Computed values

Sc2Co3Al in P63/mmc by r²SCAN (remark: without LO-TO splitting) → highest zone-center phonon frequency 387 cm-1
monoclinic Ca₂Ti₂SnO₈ in C2/m by r²SCAN (remark: without LO-TO splitting) → highest zone-center phonon frequency 682 cm-1